Computed values

| formula | theory | remark | result |
|---|---|---|---|
| Pnnm In4Se3(010) on Pc Ag2ZnSiS4(010) | r²SCAN+rVV10 | - | work of separation 0.27 J/m²; shortest distance across 2.56 Å; interface dipole -0.45 eV |
| P63/mmc Pt2B(0001) on P6/mmm ZrB2(10-11) | r²SCAN+rVV10 | - | work of separation 4.15 J/m²; shortest distance across 2.09 Å; contact potential 1.17 eV |
| ZnCr$_2$O$_4$(100) [Fd-3m]/Si(100) [Fd-3m] | r²SCAN+rVV10 | - | work of separation 2.86 J/m²; shortest distance across 1.65 Å; interface dipole 0.701 eV |
| F-43m AlP(100) on P21/c Bi2O3(10-1) | r²SCAN+rVV10 | - | work of separation 1.77 J/m²; shortest distance across 1.70 Å; interface dipole 1.27 eV |
| SrTiO$_3$(100) [Pm-3m]/BiOI(001) [P4/nmm] | r²SCAN+rVV10 | - | work of separation 0.405 J/m²; shortest distance across 3.15 Å; interface dipole 0.773 eV |
| AgInSe$_2$(110) [I-42d]/TiCoSb(110) [F-43m] | r²SCAN+rVV10 | - | work of separation 1.90 J/m²; shortest distance across 2.35 Å; interface dipole 0.43 eV |
| TaC(100) [Fm-3m]/Ir$_3$Si(001) [I4/mcm] | r²SCAN+rVV10 | - | work of separation 4.26 J/m²; shortest distance across 2.08 Å; contact potential -1.56 eV |
| C(0001) [P6$_3$/mmc]/As$_2$S$_3$(010) [P2$_1$/c] | r²SCAN+rVV10 | this method failed a lab check: work of separation | work of separation 0.276 J/m² |